compound & space group & system & functional & remark & result \\
\hline
triclinic NbO$_{6}$PbTa & P$\bar{1}$, #2 & P$\bar{1}$ ordered phase, 33% dissimilar pairs & PBEsol & doubtful: it relaxed to a cell whose proportions differ from the given one's by over 8% & formation energy -2.52 eV/atom \\
orthorhombic As$_{2}$O$_{5}$Si & Pbcm, #57 & - & HSEsol & - & calculated bandgap energy 5.18 eV \\
CsCrP₂O₇ & P2₁/c, no. 14 & at a temperature of 600 K & r2SCAN+U & - & lattice thermal conductivity (k$_{L}$) 1.2 W m-1 K-1; isotopically pure κ$_{ph}$ 1.2 W m-1 K-1; phonon thermal conductivity κ$_{ph}$ in grains of size 100 nm 1.1 W m-1 K-1; thermal diffusivity due to phonons 0.46 mm²/s; isochoric heat capacity per unit volume 2.56 MJ/(m³ K); heat-capacity-weighted anharmonic linewidth (% of frequency) 4.6 \\
orthorhombic C$_{2}$CaCo & Amm2, #38 & - & the RPA on formation and cohesion (on r2SCAN's orbitals) & - & cohesive energy in the random-phase approximation 5.07 eV/atom \\
tetragonal Ga$_{5}$NiSc & P4/mmm, #123 & - & PBEsol & - & B$_{0}$ 97 GPa \\
SrRh4As12 & Im-3 & - & r2SCAN & - & mean Bader charge on strontium atoms 1.44 e; mean Bader charge on rhodium atoms -0.18 e; mean Bader charge on arsenic atoms -0.06 e \\
cadmium(0001) bonded to polar orthorhombic hafnia-type zirconia(210) & - & - & r2SCAN+rVV10 with HSE06 band edges & - & electron barrier height 1.80 eV \\
monoclinic manganese metavanadate & C2/m, #12 & - & r2SCAN+U & - & formation energy relative to the convex hull 0.0 meV/atom; calculated density 3.57 g/cm³ \\